orthorhombic caesium telluride [Pnma, no. 62] by r²SCAN+rVV10 -> unit-cell volume (12 atoms) 583.0 Å³
Sc2Rh4ZnPb [R-3m] by DFT-r2SCAN -> unit-cell volume (hexagonal axes, Z = 3) 381.8 Å³
tetragonal Ac₄SeS₃Br₄ [I4̄2m, no. 121] by DFT-r2SCAN -> unit-cell volume (24 atoms) 785.9 Å³
Mg3Ir2RhSn3 [P-62m] by DFT-PBEsol -> unit-cell volume 159.0 Å³, number of atoms in the cell 9, volume per atom 17.67 Å³